First-principles data

1. calcium copper germanide Ca2CuGe2 (C2/m), uniaxially strained by +0.5% along [100]: r2SCAN meta-GGA maximum first-shell bond length around germanium 3.254 Å, mean transverse normal strain -0.101 %